First-principles data

When the AlGaAs2(001)–NbNi3 interface is calculated with r2SCAN meta-GGA, the γ_int is 0.91 J m-2.

We ran r2SCAN meta-GGA on the aluminum arsenide (001)–rhodium silicide interface and found that its γ_int is 1.27 J m-2.

We ran r2SCAN meta-GGA on the zinc telluride (001)–tin interface and found that its γ_int is 0.452 J m-2.

We ran r2SCAN meta-GGA on NiB on 4H-SiC(0001) and found that its γ_int is 1.57 J m-2.

We ran r2SCAN meta-GGA on the silicon(110)–Sc5Si3 interface, with W segregated at the interface and found that its γ_int is 0.47 J m-2.

We ran r2SCAN meta-GGA on MgEr on InAlP2(110) and found that its γ_int is -1.60 J m-2.

We ran r2SCAN meta-GGA on IrSi on BP(001) and found that its γ_int is 1.06 J m-2.

We ran r2SCAN meta-GGA on the silicon(111)–Zr5Si3 interface, with Ca segregated at the interface and found that its γ_int is 0.76 J m-2.

When the gallium nitride (0001)–YIr interface is calculated with r2SCAN meta-GGA, the γ_int is 0.85 J m-2.

When the cadmium telluride (001)–TiCu2Al interface is calculated with r2SCAN meta-GGA, the γ_int is 0.98 J m-2.

When the AlGaN2(0001)–barium interface is calculated with r2SCAN meta-GGA, the γ_int is 0.57 J m-2.